First-principles data

Within r²SCAN, Sc3Pd7 [C2/m] is found to have a volume of 16.1 Å³ per atom. Within r²SCAN, the brownmillerite-type Ca2MnAlO5(110) surface (Mn-terminated, with CaO beneath) is found to have a work function of 3.03 eV.